Simulation summary

Calculations on the lithium sulfide LiS (space group Fmmm, orthorhombic) with r2SCAN yield a cell volume V (16 atoms) of 335.5 Å³.

With PBE+U, we obtain for the strontium calcium titanium oxide SrCaTi$_{2}$O$_{6}$ (space group P4/mmm, tetragonal) a unit cell volume (10 atoms) of 121.8 Å³.